compound & space group & functional & result \\
\hline
B2 Fe3 U1 & P6/mmm, No. 191 & r2SCAN & electric field gradient (EFG) V_zz at iron nuclei 3.66 ×10²¹ V/m²; Fe quadrupolar asymmetry parameter η_Q 0.71; electric field gradient (EFG) V_zz at boron nuclei -0.39 ×10²¹ V/m²; B quadrupolar asymmetry parameter η_Q 0.00; absolute value of eQV_zz/h at the boron nucleus 0.378 MHz; highest NQR transition frequency for B 0.189 MHz \\
Hf2Rh3In & P4/mmm & r2SCAN & electric field gradient (EFG) V_zz at hafnium nuclei 6.02 ×10²¹ V/m²; Hf quadrupolar asymmetry parameter η_Q 0.00; absolute value of eQV_zz/h at the hafnium nucleus 490 MHz; highest NQR transition frequency for Hf 105 MHz; electric field gradient (EFG) V_zz at indium nuclei -4.60 ×10²¹ V/m²; In quadrupolar asymmetry parameter η_Q 0.00 \\
Mg1 Sc2 Zn3 & P-3m1, No. 164 & r2SCAN & electric field gradient (EFG) V_zz at scandium nuclei -0.65 ×10²¹ V/m²; Sc quadrupolar asymmetry parameter η_Q 0.00; absolute value of eQV_zz/h at the scandium nucleus 3.47 MHz; highest NQR transition frequency for Sc 0.744 MHz; electric field gradient (EFG) V_zz at magnesium nuclei 0.62 ×10²¹ V/m²; Mg quadrupolar asymmetry parameter η_Q 0.00 \\
O8 Sr2 Te3 & C2/c, No. 15 & r2SCAN & electric field gradient (EFG) V_zz at strontium nuclei 3.69 ×10²¹ V/m²; Sr quadrupolar asymmetry parameter η_Q 0.71; absolute value of eQV_zz/h at the strontium nucleus 27.2 MHz; highest NQR transition frequency for Sr 4.35 MHz \\